## AlCoCu<sub>2</sub> (space group P4mm, #99)
PBEsol results
density of states within about 0.2 eV of the Fermi energy: 0.506 states/eV per atom
Fermi velocity averaged over the Fermi surface: 3.618 10⁵ m/s
spin polarization around the Fermi energy: 11.22 %
Hill shear modulus: 53.89 GPa
Hill-averaged Young's modulus: 146.4 GPa
elastic constant C<sub>11</sub>: 186.8 GPa

## Li<sub>4</sub>I<sub>3</sub>Br (space group Pm-3m, #221)
PBEsol results
average high-frequency dielectric constant: 4.139
orientationally averaged refractive index in the long-wavelength limit: 2.035
n<sub>e</sub> − n<sub>o</sub>: 0.000

## MgPt (space group P-6m2, #187), on the lattice of LiPt
rSCAN results
density of states within about 0.2 eV of the Fermi energy: 0.426 states/eV per atom
Fermi velocity averaged over the Fermi surface: 8.643 10⁵ m/s

## ThNiAl (space group P-62m, #189)
r2SCAN results
resistivity ρ at 300 K: 50.6 μΩ cm